Simulation summary

r2SCAN+rVV10 run on indium(I) selenide (C2/m) finished: shear modulus = 16.5 GPa, Young's modulus = 42.9 GPa, Poisson ratio = 0.30, density = 6.38 g/cm³, hydrostatic bulk modulus = 35.0 GPa, universal anisotropy index = 3.1 [experiment: In2Se (phase not stated): density = 6.17 g/cm³]
r2SCAN+rVV10 run on Bi1 K3 O3 (P213) finished: shear modulus = 12 GPa, Young's modulus = 31 GPa